HSE06 gives a random alloy of CuBS1.25Se0.75 (space group I-42d) an Ec(k ≈ (0.23, 0, 1)) − E_VBM of 2.81 eV and an Ec(k ≈ (0.63, 0, 0)) − E_VBM of 2.94 eV.